DFT results

MS2 run on B20 iron monosilicide finished: unit-cell edge length a = 4.399 Å [experiment: a = 4.476 Å (FeSi type (B20))]
DFT-r2SCAN run on filled Re3B-type V3PN finished: unit-cell edge length a = 3.099 Å, lattice parameter b = 9.653 Å, lattice parameter c = 7.338 Å, crystal density = 5.986 g/cc, nearest-neighbor distance averaged over all atoms = 2.068 Å, minimum atomic pair distance r_min = 1.942 Å
DFT-HSE06 run on KAg2SbSe4 (I-42m) finished: unit-cell edge length a = 7.117 Å, lattice parameter c = 9.398 Å, crystal density = 4.831 g/cc, nearest-neighbor distance averaged over all atoms = 2.652 Å, minimum atomic pair distance r_min = 2.490 Å
DFT-HSE06 run on beta-lutetium pyrosilicate, manganese-on-lutetium substitution, 1/6 substitution finished: unit-cell edge length a = 6.736 Å, lattice parameter b = 8.733 Å, lattice parameter c = 4.711 Å, ⟨d⟩ from the doped site to its 6 NNs = 2.062 Å, lattice volume change on a per-atom basis = -2.821 %